Simulation summary

Formula; Space group; Theory; Result
Zn2Pd6As; P42/mnm; r2SCAN; "electric field gradient V_zz at Zn -2.59 ×10²¹ V/m²; asymmetry parameter η of the Zn EFG tensor 0.80; magnitude of C_Q(Zn) 7.63 MHz; highest nuclear quadrupole resonance frequency of zinc 2.08 MHz; electric field gradient V_zz at As 3.59 ×10²¹ V/m²; asymmetry parameter η of the As EFG tensor 0.69"
InMnSrBr5; C2/c; r2SCAN+U+rVV10; "electric field gradient V_zz at Sr -4.35 ×10²¹ V/m²; asymmetry parameter η of the Sr EFG tensor 0.11; magnitude of C_Q(Sr) 32.0 MHz; highest nuclear quadrupole resonance frequency of strontium 5.34 MHz; electric field gradient V_zz at Mn -1.51 ×10²¹ V/m²; asymmetry parameter η of the Mn EFG tensor 0.65"